[r2SCAN] BaAl2H8 (space group P4/mnc): unit-cell volume = 255.0 Å³, number of formula units Z = 2, volume per atom = 11.59 Å³
[PBEsol] Zr3N2O3 (space group Cmcm): unit-cell volume (Z = 4) = 451.8 Å³
[PBE] Zn6SSe4Te (space group P3m1): unit-cell volume = 287.4 Å³, number of atoms in the cell = 12
[LDA] tetradymite-type Sb2SeTe2: unit-cell volume (hexagonal axes, Z = 3) = 430.6 Å³, volume per atom = 28.70 Å³
[r2SCAN] CeNbN3 (space group P21/m): unit-cell volume (10 atoms) = 155.9 Å³, volume per atom = 15.59 Å³
[MEAM (force field)] epsilon-iron: unit-cell volume = 23.52 Å³, number of atoms in the cell = 2, volume per atom = 11.76 Å³
[PET-OMat-S+D3(BJ) (machine-learned potential)] Al7As3PSb3 (space group P1): unit-cell volume = 347.9 Å³, number of atoms in the cell = 14, volume per atom = 24.85 Å³
[PBE+D3(BJ)] Mg2ZnCdCl8 (space group P-1): unit-cell volume = 273.6 Å³, number of atoms in the cell = 12, volume per atom = 22.80 Å³
[PBEsol] Hg3ZnS2Se2 (space group P3m1): unit-cell volume = 204.6 Å³, number of atoms in the cell = 8
[r2SCAN+rVV10] TeSe (space group P1): unit-cell volume (Z = 3) = 181.7 Å³
[PET-OMAD-S+D3(BJ) (machine-learned potential)] Sn2PtS2Se4 (space group Cm): unit-cell volume = 377.6 Å³, number of formula units Z = 2, volume per atom = 20.98 Å³
[r2SCAN] KBaB3O6 (space group P6322): unit-cell volume (Z = 2) = 298.5 Å³
[PBEsol] HfSnPt2S8 (space group C2/c): unit-cell volume = 1008 Å³, number of formula units Z = 4
[r2SCAN+rVV10] MgSnN2 (space group P-4m2): unit-cell volume (4 atoms) = 55.12 Å³
[r2SCAN] Y8TeSeS8 (space group P-1): unit-cell volume = 452.0 Å³, number of formula units Z = 1, volume per atom = 25.11 Å³
[PBEsol] Hf4Pd (space group I4/mmm): unit-cell volume (Z = 2) = 198.4 Å³
[PET-OMat-S (machine-learned potential)] Y2RhNi (space group P4/mmm): unit-cell volume = 79.12 Å³, number of formula units Z = 1
[vdW-DF] fluorite-type magnesium hydride: unit-cell volume (12 atoms) = 109.8 Å³
[PBEsol] ZrPdAuIn (space group F-43m): unit-cell volume = 290.4 Å³, number of formula units Z = 4
[r2SCAN] LaRu3Si2 (space group P6/mmm): unit-cell volume (6 atoms) = 100.0 Å³
[HSE06] Pt2NiAgGa4 (space group Pm): unit-cell volume = 124.0 Å³, number of formula units Z = 1
[r2SCAN] CaAl2Ge2 (space group P-3m1): unit-cell volume = 107.6 Å³, number of formula units Z = 1, volume per atom = 21.52 Å³
[PBEsol] LiTi2N3 (space group Cmcm): unit-cell volume = 263.0 Å³, number of formula units Z = 4, volume per atom = 10.96 Å³
[r2SCAN+U+rVV10] CuC4H4O4·H2O (space group Pmn21): unit-cell volume (Z = 2) = 279.0 Å³